{"formula": "TaNbSi₂P₂", "sg": "No. 99", "xc": "DFT-r2SCAN", "bulk modulus [GPa]": 180}